Simulation summary

| Compound | Space group | Functional | Remark | Result |
|---|---|---|---|---|
| rubidium hydroxide | R3m | HSE06 | - | theoretical E<sub>g</sub> (direct) 5.08 eV |
| K3Cu3P2 | R-3m | HSE06 | - | theoretical E<sub>g</sub> (direct) 2.07 eV; density 3.22 g/cc; energy above the lowest-energy combination of other phases -69 meV atom⁻¹ |
| BiIBr2 | C2/m | r²SCAN+D3 | - | theoretical E<sub>g</sub> (direct) 2.69 eV |
| Tb6MgO6Cl8 | P-4m2 | HSE06 | 4f levels left out | theoretical E<sub>g</sub> (direct) 5.85 eV |